Computed values

c-Zr3N4 [#220]; diffusion Monte Carlo on cohesion (with LDA's fixed nodes); DMC cohesive energy 7.05 eV/atom